MgCoAl4 in Cmcm | r2SCAN | total magnetic moment: 0.00 μB per formula unit
ZrCu$_{2}$ in I4/mmm | r2SCAN | total magnetic moment: 0.00 μB per formula unit
CsCaSbSe4 in P21 | r2SCAN | total magnetic moment: 0.00 μB per formula unit
TaVO4 in Cmmm | HSE06 | total magnetic moment: 0.00 μB per formula unit
VH$_{4}$O$_{2}$Br$_{2}$ in C2/m | HSE06 (remark: not the ground state) | total magnetic moment: 3.00 μB per formula unit
Ga$_{4}$AlSbP$_{4}$ in Cm | HSE06 | total magnetic moment: 0.00 μB per formula unit
La$_{3}$NiCu in C2/m | r2SCAN | total magnetic moment: 0.79 μB per formula unit
beta-TeO$_{3}$ | r²SCAN+D4 | total magnetic moment: 0.00 μB per formula unit